First-principles data

r2SCAN+rVV10 predicts that K2TlCl3 (Cmmm, orthorhombic) has a crystal density of 4.06 g/cc, an energy above the convex hull of competing phases of 22 meV atom⁻¹ and a cohesive energy per atom of 3.26 eV per atom.
r2SCAN+rVV10 gives LiSr2Sn3 (Cmcm, orthorhombic) an E_form of -0.6 eV per atom.
PET-OMAD-S (machine-learned potential) predicts that LiLuO2 (I41/amd, tetragonal) (remark: doubtful: it relaxed to a cell whose proportions differ from the given one's by over 8%) has a lowest q = 0 optical phonon frequency ν_opt (minus sign if imaginary) of -58.95 cm-1.
DFT (PBE) gives CdZnSe2 (R3m, rhombohedral) an E_form of -0.6 eV per atom.
HSE06 hybrid DFT gives TlMnCrO4 (P1) an electronic band gap at the HSE06 level of 1.65 eV.
DFT (PBEsol) predicts that VTaSi2 (P-6m2, hexagonal) has an E_form of 0.3 eV per atom.
r2SCAN meta-GGA gives Lu3GaO6 (Cmc21, orthorhombic) a conduction-band effective mass of 0.42 mₑ.
r2SCAN meta-GGA predicts that the (10-10) surface of YRe2 (P63/mmc) has a surface energy of 2.1 J/m².
r2SCAN predicts that BAs grown in a hydrogen ambient (10^−1 bar, 700 °C, anion share 0.5) with Be at a doping level of 10^18.78 cm⁻³ and given a post-growth anneal at 700 °C (remark: in holes, at the solubility limit) has a log₁₀ of the upper limit on doping in cm⁻³ of 19.00.
DFT (PBEsol) predicts that Ca2Ni6P5 (I4/mmm, tetragonal) (+3% axial strain along [001] at fixed cross-section) has a ⟨d_NN⟩ of 2.369 Å, a shortest Ca–X distance (X in the first shell) of 2.947 Å and a largest Ca–ligand distance in the first coordination shell of 3.073 Å.
HSE06 hybrid DFT gives a sheet of 2H-MoTe2 (P63/mmc) (4 layers) a surface ionization potential of 5.1 eV. In the lab, MoTe2 (P63/mmc) shows a surface ionisation energy of 4.9 eV ((0001) face, photoemission).
DFT (PBEsol) predicts that KVO3 (C2/c, monoclinic) has a net spin moment of 0.0 Bohr magnetons per atom.